Simulation summary

Sn2ZnBeAs4 (I-4, No. 82), Cr at the Sn position (CrSn), site 2d at 0 0.5 0.75, in the growth that favours it most by r²SCAN with HSE06 band edges → formation energy with the Fermi level at midgap 1.16 eV
AlYTeO6 (P-31c, No. 163), O vacancy (VO), in the growth that favours it most by r²SCAN with HSE06 band edges (remark: further charges may be stable) → formation energy with the Fermi level at midgap 2.09 eV
ErNaO2 (C2/c, No. 15), interstitial Na (Na_i), in the growth that favours it most by r²SCAN with HSE06 band edges (remark: further charges may be stable) → formation energy with the Fermi level at midgap 1.00 eV
KAuS5 (Ibam), P on S's site, site 16k at 0.21 0.18 0.11, in the growth that favours it most by r²SCAN with HSE06 band edges → formation energy with the Fermi level at midgap 2.30 eV
Sc2Se2S (C2/m, No. 12), H at an interstitial site (H_i), in the growth that favours it most by r²SCAN with HSE06 band edges → formation energy with the Fermi level at midgap 1.19 eV
antifluorite potassium hexachloroplatinate, interstitial Cl (Cl_i), in equilibrium with the phases into which the crystal would decompose by r²SCAN+rVV10 with HSE06 band edges (remark: further charges may be stable) → formation energy with the Fermi level at midgap 2.33 eV
coesite (silica), C at the O position (CO), site 8f at 0.23 0.35 0.67, in the growth that favours it most by r²SCAN with HSE06 band edges (remark: further charges may be stable) → formation energy with the Fermi level at midgap 3.92 eV
SnHgCu2S4 (I-42m, No. 121), S vacancy (VS), in the growth that favours it most by r²SCAN with HSE06 band edges → formation energy with the Fermi level at midgap 0.83 eV
orthorhombic lanthanum gallate (Pnma, No. 62), H at an interstitial site (H_i), in the growth that favours it most by r²SCAN with HSE06 band edges → formation energy with the Fermi level at midgap 1.54 eV
Rb6InP3S14 (C2/c), P vacancy, site 4e at 0 0.94 0.25, in the growth that favours it most by r²SCAN+rVV10 with HSE06 band edges (remark: further charges may be stable) → formation energy with the Fermi level at midgap 0.69 eV
Mg3V2O8 (magnesium orthovanadate) (R-3m, No. 166), H at an interstitial site (H_i), in the growth that favours it most by r²SCAN with HSE06 band edges → formation energy with the Fermi level at midgap 0.06 eV
monoclinic tungsten trioxide (P21/c, No. 14), H at an interstitial site (H_i), in the growth that favours it most by r²SCAN with HSE06 band edges → formation energy with the Fermi level at midgap -1.00 eV
Sr2CaWO6 (P21/c), Sr on Ca's site, in the growth that favours it most by r²SCAN with HSE06 band edges (remark: further charges may be stable) → formation energy with the Fermi level at midgap 0.28 eV
La4Si2O7S3 (I41/amd, No. 141), Al at the Si position (AlSi), in the growth that favours it most by r²SCAN with HSE06 band edges (remark: further charges may be stable) → formation energy with the Fermi level at midgap -0.59 eV
ZnBeGe2As4 (I-42m, No. 121), C at the As position (CAs), in the growth that favours it most by r²SCAN with HSE06 band edges → formation energy with the Fermi level at midgap 2.41 eV
Au3SbS3 (R3c), N on S's site, in the growth that favours it most by r²SCAN with HSE06 band edges → formation energy with the Fermi level at midgap 3.22 eV
CaMg2N2 (calcium magnesium nitride) (P-3m1, No. 164), interstitial Mg (Mg_i), in the growth that favours it most by r²SCAN with HSE06 band edges (remark: further charges may be stable) → formation energy with the Fermi level at midgap 2.63 eV
ordered Mg0.5Zn0.5Se (I-42d, No. 122), Al at the Zn position (AlZn), in the growth that favours it most by r²SCAN+rVV10 with HSE06 band edges → formation energy with the Fermi level at midgap -0.36 eV
Tb2BaS4 (Pnma, No. 62), Mg at the Tb position (MgTb), site 4c at 0.07 0.25 0.39, in the growth that favours it most by r²SCAN+rVV10 with HSE06 band edges (remark: further charges may be stable) → formation energy with the Fermi level at midgap 0.45 eV
tetragonal double perovskite GaSr2SbO6, Sr vacancy (VSr), in the growth that favours it most by r²SCAN with HSE06 band edges → formation energy with the Fermi level at midgap 3.29 eV
ordered Mg0.8Zn0.2Se (R3m, No. 160), N at the Se position (NSe), site 3a at 0 0 0.75, in the growth that favours it most by r²SCAN+rVV10 with HSE06 band edges (remark: further charges may be stable) → formation energy with the Fermi level at midgap 1.64 eV
Ba3Sb2S7 (C2/c, No. 15), Ba vacancy (VBa), site 8f at 0.13 0.26 0.44, in the growth that favours it most by r²SCAN+rVV10 with HSE06 band edges (remark: further charges may be stable) → formation energy with the Fermi level at midgap 1.48 eV
ordered SrSe0.2S0.8 (C2/m, No. 12), F at the Se position (FSe), in the growth that favours it most by r²SCAN+rVV10 with HSE06 band edges (remark: further charges may be stable) → formation energy with the Fermi level at midgap -0.34 eV
NiCa4O6 (R-3c, No. 167), Y at the Ca position (YCa), site 18e at 0.37 0 0.25, in equilibrium with the phases into which the crystal would decompose by r²SCAN with HSE06 band edges (remark: further charges may be stable) → formation energy with the Fermi level at midgap -0.01 eV
high-temperature clinoenstatite (MgSiO3) (C2/c), O vacancy, site 8f at 0.12 0.25 0.16, in the growth that favours it most by r²SCAN with HSE06 band edges (remark: further charges may be stable) → formation energy with the Fermi level at midgap 1.27 eV
Ba2Ge2Te5 (Pna21), interstitial H, in the growth that favours it most by r²SCAN+rVV10 with HSE06 band edges → formation energy with the Fermi level at midgap 1.29 eV
Ge2P2S6 (Pc, No. 7), As at the S position (AsS), site 2a at 0.2 0.07 0.34, in the growth that favours it most by r²SCAN+rVV10 with HSE06 band edges → formation energy with the Fermi level at midgap 0.69 eV
AgBO2 (silver metaborate) (Cc, No. 9), Ag vacancy (VAg), in equilibrium with the phases into which the crystal would decompose by r²SCAN with HSE06 band edges (remark: further charges may be stable) → formation energy with the Fermi level at midgap 0.05 eV
NbCu3Se2S2 (Cmm2, No. 35), Se vacancy (VSe), in the growth that favours it most by r²SCAN with HSE06 band edges → formation energy with the Fermi level at midgap 3.24 eV
TlSbP2S6 (P21), Cl on S's site, site 2a at 0.33 0.42 0.0, in the growth that favours it most by r²SCAN+rVV10 with HSE06 band edges → formation energy with the Fermi level at midgap 0.67 eV
ordered Cd0.25Zn0.75Se (P-4m2, No. 115), Nd at the Cd position (NdCd), in the growth that favours it most by r²SCAN+rVV10 with HSE06 band edges → formation energy with the Fermi level at midgap 1.24 eV
CaZn2As2 (P-3m1), interstitial Zn, in the growth that favours it most by r²SCAN with HSE06 band edges (remark: further charges may be stable) → formation energy with the Fermi level at midgap 2.27 eV